Calculated properties

1. La4BiSbS4 (P4/mmm): HSE06 density of states within about 0.2 eV of the Fermi energy 0.483 states/eV per atom
2. Fe2IrZn (P4/mmm): r²SCAN density of states at the Fermi energy 0.44 per eV per atom
3. monoclinic CaBi2O4 (C2/m, monoclinic): HSE06 theoretical Eg^dir 4.00 eV
4. InGa7Sb8 (F-43m), (100) surface, ending in half a plane of Ga over 4 Sb, from the bulk band edges: r²SCAN+rVV10 surface EA 4.18 eV
5. glassy Si-Ge-B-O (cation ratio Si:Ge:B = 62:24:14): r²SCAN+rVV10 (remark: a learned potential made the glass) harmonic specific heat at 500 K 0.855 J g⁻¹ K⁻¹, harmonic specific heat at 600 K 0.910 J g⁻¹ K⁻¹
6. glassy Si-Zn-Sr-O (cation ratio Si:Zn:Sr = 58:33:9): r²SCAN+rVV10 (remark: a learned potential made the glass; this method failed its lab check; its conductivities tend to be low) κAF at 300 K 0.639 W/mK, thermal diffusivity D at T = 300 K 0.321 mm²/s
7. Nb3Fe3B (Fd-3m): r²SCAN E_f -0.16 eV/atom
8. orthorhombic Ga2TaSbO8 (Cmmm, orthorhombic), n-type conduction: HSE06 + spin-orbit coupling S (600 K, doping 1e+18 cm⁻³) -603 μV K⁻¹, S (600 K, doping 1e+19 cm⁻³) -406 μV K⁻¹, S (600 K, doping 1e+20 cm⁻³) -222 μV K⁻¹, S (600 K, doping 1e+21 cm⁻³) -81 μV K⁻¹
9. Cs2MgBrClI2 (Immm): PBEsol E_f -1.74 eV/atom
10. monoclinic CrUOSe2 (C2/m, monoclinic): HSE06 theoretical Eg (one spin channel) 1.31 eV
11. orthorhombic TaNb2Cr2Mo (Cmmm, orthorhombic): r²SCAN distance from tantalum to the furthest atom in its first coordination sphere 3.170 Å
12. BaGeTeO6 (P312), at 300 K: r²SCAN median velocity of phonons carrying heat along the best-conducting direction 2.2 km s⁻¹, median lifetime of the phonons responsible for heat conduction along the easiest heat-flow direction 10 ps
13. orthorhombic HfNb2P (Cmcm, orthorhombic), 5 GPa: MACE-MPA-0 (machine-learned potential) mean atomic volume 16.8 A^3/atom
14. trigonal NaTlNpCl6 (P-31c, trigonal): r²SCAN+rVV10 mn* parallel to the (001) plane 24 m_0, electron m* (∥ c) 45 m_0
15. tetragonal VW4Si3 (I4/mcm, tetragonal): r²SCAN bulk modulus 277 GPa
16. LaRhTeO6 (P-31c): HSE06 electronic contribution to the dielectric constant 4.17, refractive index n 2.04, birefringence δ 0.210, reflectance in the transparent region below the gap 0.117, electronic polarizability 15.1 Å³ per formula unit
17. hexagonal YGaO3 (P63cm, hexagonal), (21-30) face: r²SCAN surface energy 1.02 J/m^2
18. monoclinic Sc4Ni2InGe4 (C2/m, monoclinic): r²SCAN real part of the relative permittivity at 633 nm 4.1, imaginary part of the dielectric constant at a wavelength of 633 nm 20
19. KMnSb (P4/nmm): r²SCAN+rVV10 F_vib(50 K) 22 meV atom⁻¹, F_vib(100 K) 17 meV atom⁻¹, F_vib(200 K) -8 meV atom⁻¹, F_vib(298 K) -45 meV atom⁻¹, F_vib(600 K) -200 meV atom⁻¹, F_vib(1000 K) -466 meV atom⁻¹
20. BaGaTaO5 (C2/c): r²SCAN ε(0) 21.8
21. hexagonal Sr2CuZn2Sb3 (P63/mmc, hexagonal): r²SCAN+rVV10 E_f -0.69 eV/atom
22. tetragonal AgAu2 (I41/amd, tetragonal): r²SCAN density of states at the Fermi energy 0.27 per eV per atom
23. BiSbBr6 (C2): r²SCAN+rVV10 average electron effective mass 0.71 m_0
24. tetragonal LiSr2AgO4 (P4/mmm, tetragonal): SevenNet-l3i5 (machine-learned potential) E_f -1.79 eV/atom